ortho-II YBCO6.5, at a temperature of 300 K / r²SCAN / median free path of the heat carriers 4.6 nm / median group speed of heat-conducting phonon modes 2.4 km s⁻¹ / thermal-conductivity-weighted median phonon lifetime 2.9 ps